formula & symmetry & theory & result \\
\hline
Au$_2$Pt$_5$Zr & No. 69 & r2SCAN & field gradient Vzz (Zr) -3.63 ×10²¹ V/m²; field gradient's asymmetry (Zr) 0.86; quadrupole coupling size (Zr) 15.4 MHz; highest NQR line (Zr) 4.18 MHz \\
Ag$_5$Sb & No. 189 & r2SCAN & field gradient Vzz (Sb) -7.66 ×10²¹ V/m²; field gradient's asymmetry (Sb) 0.00; quadrupole coupling size (Sb) 101 MHz; highest NQR line (Sb) 30.2 MHz \\
Zn$_2$BaGeSi & No. 107 & r2SCAN & field gradient Vzz (Si) 2.62 ×10²¹ V/m²; field gradient's asymmetry (Si) 0.00 \\
Pt$_4$MnLa$_2$Sb$_3$ & No. 115 & r2SCAN & field gradient Vzz (La) -2.75 ×10²¹ V/m²; quadrupole coupling size (La) 13.7 MHz; highest NQR line (La) 2.94 MHz; field gradient Vzz (Mn) 1.43 ×10²¹ V/m²; field gradient's asymmetry (Mn) 0.00 \\
K$_{3}$O$_{6}$Sb$_{2}$Tm & P$\bar{3}$m1 & r2SCAN & field gradient Vzz (Sb) -31.7 ×10²¹ V/m²; field gradient's asymmetry (Sb) 0.00; quadrupole coupling size (Sb) 417 MHz; highest NQR line (Sb) 125 MHz; field gradient Vzz (O) 7.65 ×10²¹ V/m²; field gradient's asymmetry (O) 0.16 \\
NbRuPtCu & Pmmm & r2SCAN & field gradient Vzz (Nb) 1.74 ×10²¹ V/m²; quadrupole coupling size (Nb) 13.5 MHz; highest NQR line (Nb) 2.20 MHz; field gradient Vzz (Ru) -7.26 ×10²¹ V/m²; field gradient's asymmetry (Ru) 0.77 \\
TcP2O7 & P21 & r2SCAN & field gradient Vzz (Tc) -1.09 ×10²¹ V/m²; field gradient's asymmetry (Tc) 0.65; quadrupole coupling size (Tc) 3.39 MHz; highest NQR line (Tc) 0.544 MHz \\
TcY$_6$O$_{12}$ & No. 148 & r2SCAN & field gradient Vzz (Y) -13.6 ×10²¹ V/m²; field gradient's asymmetry (Y) 0.39; field gradient Vzz (Tc) -12.4 ×10²¹ V/m²; field gradient's asymmetry (Tc) 0.00; quadrupole coupling size (Tc) 38.7 MHz; highest NQR line (Tc) 6.45 MHz \\
Ga$_2$ZnPt$_4$Mg & No. 166 & r2SCAN & field gradient Vzz (Mg) -0.07 ×10²¹ V/m²; field gradient's asymmetry (Mg) 0.00; quadrupole coupling size (Mg) 0.355 MHz; highest NQR line (Mg) 0.106 MHz; field gradient Vzz (Zn) -1.31 ×10²¹ V/m²; field gradient's asymmetry (Zn) 0.00 \\
Al$_7$Sr$_6$O$_{16}$F & No. 122 & r2SCAN & field gradient Vzz (F) 1.46 ×10²¹ V/m²; field gradient's asymmetry (F) 0.00 \\
Rh$_2$LaGe$_2$ & No. 129 & r2SCAN & field gradient Vzz (La) 3.17 ×10²¹ V/m²; field gradient's asymmetry (La) 0.00; quadrupole coupling size (La) 15.8 MHz; highest NQR line (La) 3.39 MHz \\
ZrTi2Co & Cmcm & r2SCAN & field gradient Vzz (Zr) -7.02 ×10²¹ V/m²; field gradient's asymmetry (Zr) 0.65; quadrupole coupling size (Zr) 29.9 MHz; highest NQR line (Zr) 8.38 MHz; field gradient Vzz (Ti) 3.42 ×10²¹ V/m²; field gradient's asymmetry (Ti) 0.30 \\
AgB$_2$F$_8$ & No. 12 & r²SCAN+rVV10 & field gradient Vzz (Ag) 22.3 ×10²¹ V/m²; field gradient's asymmetry (Ag) 0.58; field gradient Vzz (B) 0.79 ×10²¹ V/m²; field gradient's asymmetry (B) 0.70; quadrupole coupling size (B) 0.778 MHz; highest NQR line (B) 0.420 MHz \\
Al$_2$ZnPt$_9$ & No. 123 & r2SCAN & field gradient Vzz (Zn) 0.61 ×10²¹ V/m²; field gradient's asymmetry (Zn) 0.00; quadrupole coupling size (Zn) 1.80 MHz; highest NQR line (Zn) 0.540 MHz; field gradient Vzz (Al) -0.11 ×10²¹ V/m²; field gradient's asymmetry (Al) 0.00 \\
RhSc$_2$GeSi & No. 12 & r2SCAN & field gradient Vzz (Si) -2.27 ×10²¹ V/m²; field gradient's asymmetry (Si) 0.60 \\
C$_4$H$_4$CoN$_2$O$_{10}$V$_4$ & No. 11 & r²SCAN+rVV10 & field gradient Vzz (Co) -13.8 ×10²¹ V/m²; field gradient's asymmetry (Co) 0.77; quadrupole coupling size (Co) 140 MHz; highest NQR line (Co) 28.2 MHz \\